DFT results

- Mn4GeSe2 in P-3m1: DFT-HSE06 calculated E_g 1.43 eV
- Pb4 S1 Sn1 Te4(010) slab in Cm, 9.1 Å film: HSE03 calculated E_g 1.15 eV
- LiMgGe in Pmmn: DFT-r2SCAN calculated E_g 0.00 eV
- Br5 Ga1 Sn2 in I4/mcm: DFT-HSE06 calculated E_g 2.93 eV
- La1 Mo1 N3 in Pmc21, -0.8% uniaxial strain along [010]: DFT-HSE06 calculated E_g 1.43 eV
- Co1 H6 K1 Zn1 in P312: DFT-HSE06 calculated E_g 3.23 eV
- C16H26Co2O4P2 in P-1: DFT-HSE06 calculated E_g 4.19 eV
- orthorhombic SrBi4Ti4O15: DFT-r2SCAN calculated E_g 2.99 eV
- Ba3 Nb4 O12 in P4/mmm: DFT-r2SCAN calculated E_g 0.00 eV
- Al1 Ca2 Zn3 in P63/mmc: DFT-r2SCAN calculated E_g 0.00 eV
- Be1 Se2 Zn1 in I-42d: TASK calculated E_g 4.02 eV
- Fr2 P1 Pd1 in Amm2: r2SCAN+rVV10 calculated E_g 0.00 eV